MACE-MPA-0 (machine-learned potential) predicts that rhombohedral CdZnSeTe (R3m) has a cell volume (hexagonal axes, 12 atoms) of 357.9 Å³. r2SCAN+rVV10 predicts that rhombohedral RbSrI3 (R-3) has a unit cell volume (hexagonal axes) of 1490 Å³ and a number of atoms in the cell of 30. r2SCAN meta-GGA gives monoclinic ZrW2AlC4 (C2/m) a unit-cell volume (16 atoms) of 171.9 Å³. DFT (PBEsol) predicts that tetragonal yttrium tantalate (P-4m2) has a volume of the unit cell (6 atoms) of 67.27 Å³. r2SCAN meta-GGA gives orthorhombic LaNi4Cu (Cmmm) a cell volume V (12 atoms) of 170.3 Å³. r2SCAN meta-GGA predicts that tetragonal CsSr3Ni8Ge2As6 (P4/mmm) has a conventional cell volume (20 atoms) of 387.8 Å³ and a volume per atom of 19.39 Å³. Stillinger-Weber (force field) predicts that trigonal Zn3STe2 (P3m1) has a cell volume of 153.0 Å³ and a number of formula units Z of 1. MACE-MPA-0 (machine-learned potential) gives tetragonal Ba4Zr3TiO12 (P4/mmm) a unit-cell volume of 297.6 Å³ and a number of atoms in the cell of 20.